crystal; symmetry; theory; remark; result
monoclinic DyNa₂S₄Tm; P2/m, #10; DFT-r2SCAN; 4f levels left out; "energy above the ground-state hull 1 meV atom⁻¹; D_calc 4.72 g/cm3"
Fr2TeSe8; P-1; r2SCAN+rVV10; -; "energy above the ground-state hull 47 meV atom⁻¹; D_calc 5.21 g/cm3; E_form (SOC) -0.432 eV per atom"
Na3Ba2B6O12F; P63/m; DFT-r2SCAN; -; "energy above the ground-state hull 0.0 meV atom⁻¹; cohesion energy 6.07 eV per atom; D_calc 3.48 g/cm3"
monoclinic BeGeNa₂O₄; P2₁/c, #14; DFT-r2SCAN; -; "energy above the ground-state hull 0.0 meV atom⁻¹; cohesion energy 4.86 eV per atom; D_calc 3.50 g/cm3"
monoclinic AsNaO₅Ru; C2/c, #15; DFT-r2SCAN; -; "energy above the ground-state hull 0.0 meV atom⁻¹; cohesion energy 4.53 eV per atom; D_calc 4.85 g/cm3"
rhombohedral RaSe₂Sr; R3̄m, #166; r2SCAN+rVV10; -; "energy above the ground-state hull 23 meV atom⁻¹; cohesion energy 4.55 eV per atom; D_calc 5.64 g/cm3; E_form (SOC) -2.296 eV per atom"
monoclinic C₆H₂CdN₂O₄; P2₁/c, #14; r2SCAN+rVV10; -; "energy above the ground-state hull 202 meV atom⁻¹; cohesion energy 5.43 eV per atom; D_calc 2.86 g/cm3"
monoclinic O₆SnTa₂; C2/c, #15; DFT-r2SCAN; -; "energy above the ground-state hull 0.0 meV atom⁻¹; cohesion energy 6.77 eV per atom; D_calc 8.20 g/cm3; E_form (SOC) -2.736 eV per atom"
monoclinic BaLiSe₃U; P2₁/m, #11; r2SCAN+rVV10; -; "energy above the ground-state hull 23 meV atom⁻¹; cohesion energy 4.81 eV per atom; D_calc 6.00 g/cm3; E_form (SOC) -1.800 eV per atom"
Tl2UPuO6; Fm-3m; DFT-r2SCAN; -; "energy above the ground-state hull 64 meV atom⁻¹; cohesion energy 5.59 eV per atom; D_calc 10.08 g/cm3; E_form (SOC) -2.606 eV per atom"
monoclinic FrH₂N; P2₁/m, #11; DFT-r2SCAN; -; "energy above the ground-state hull 0.0 meV atom⁻¹; D_calc 5.17 g/cm3; E_form (SOC) -0.366 eV per atom"
cubic K₄LaNp₃O₁₂; Im3̄m, #229; DFT-r2SCAN; -; "energy above the ground-state hull 24 meV atom⁻¹; cohesion energy 5.69 eV per atom; D_calc 6.14 g/cm3; E_form (SOC) -2.997 eV per atom"